formula  space group  functional  result
Sc3CuSe  Cmcm  r²SCAN  volume of the unit cell (Z = 4) 416.6 Å³
Ti6BSb2  P-62m  r²SCAN  volume of the unit cell (Z = 1) 150.5 Å³